- CaSnSr (space group No. 11): r2SCAN elastic stiffness C44 24.4 GPa, elastic stiffness C55 21.4 GPa, elastic stiffness C66 28.2 GPa, elastic stiffness C15 1.1 GPa, elastic stiffness C25 -1.4 GPa, elastic stiffness C35 -0.1 GPa